DFT results

orthorhombic InAl4P3As2 in Imm2, biaxial ε∥ = -2.4%, (001) plane by GFN1-xTB (tight binding) => energy relative to the unstrained cell 7.479 meV/atom, mean in-plane stress, positive in tension -2.316 GPa
tetragonal Zr2Au in I4/mmm by r²SCAN => mean Bader charge (Au) -1.54 e
trigonal Ca(OH)2(0001)/cubic Fe(111) interface by r²SCAN+rVV10 (remark: this method missed its lab check) => static permittivity of the film's bulk crystal along the normal 4.34, electronic permittivity of the film's bulk crystal along the normal 2.49
MoSeS on MoSSe by r²SCAN+rVV10 with HSE06 band edges => electron barrier from the lower sheet into the upper -0.677 eV
orthorhombic YPdSn(100) slab in Pnma, Y-terminated, with PdSn beneath by r²SCAN => tensile surface stress averaged over directions 0.6 N/m
CoAl6Ge2 in P31m by r²SCAN+SOC => density of states within about 0.4 eV of the Fermi level 0.249 states/eV per atom
orthorhombic Cs3PdPb4 in Pmmn by r²SCAN => shear modulus 5 GPa, Young's modulus 13 GPa
La4Ir2Pd in C2/m by r²SCAN => electrons per atom (filled shells, Pd 4d) 9.3, band centre from the Fermi level (filled shells, Pd 4d) -3.37 eV